Crystal	Symmetry	Functional	Result
Mn₃AsO₈	P6₃mc	HSE06	max. abs. magnetic moment per Mn atom (within atomic spheres) 2.96 Bohr magnetons
Rb₂ZrF₄Cl₂	C2/m	r2SCAN+D3(BJ)	computed electronic band gap 5.63 eV